L12 GaPt3 in Pm-3m, cubic, (211) surface plane by r2SCAN => surface energy σ 1.80 J m⁻²